Computed values

According to r²SCAN+U, CaMnF6 [C2/m] has an antiferromagnetic-to-paramagnetic transition temperature of 0.58 K, a mean-field ordering temperature of 1.0 K, a Curie–Weiss temperature of -1.8 K, a bandwidth of spin-wave excitations of 0.24 meV, a maximum magnon velocity v_max of 0.14 km/s and a minimum spin-wave velocity of 0.05 km/s. At the r²SCAN+rVV10 level, Ag2HgGeSe2S2 [C2, #5] shows a shear modulus of elasticity of 12.9 GPa, a Young's modulus (Y) of 34.9 GPa, a negative ratio of transverse to axial strain of 0.36, a density ρ of 6.15 g cm⁻³, a bulk modulus B of 39.6 GPa and an A^U of 0.88. At the r²SCAN+U level, LiMnF4 [P21/c, #14] shows a Curie temperature (Tc) of 5.7 K, a mean-field ordering temperature of 8.9 K, a Curie–Weiss temperature of 8.9 K, a bandwidth of spin-wave excitations of 2.1 meV, a spin-wave exchange stiffness D of 2.3 meV Å² and an exchange stiffness constant of 0.06 pJ/m. Experiment gives it a Curie-Weiss temperature of -10 K (approximate value, sample not quite pure). According to DFT-r2SCAN, Lu3Cu4Ge4 [Immm, #71] has an ε2 at 3 eV excluding the intraband (Drude) term of 17 and an ε2 at 5 eV excluding the intraband (Drude) term of 9.0.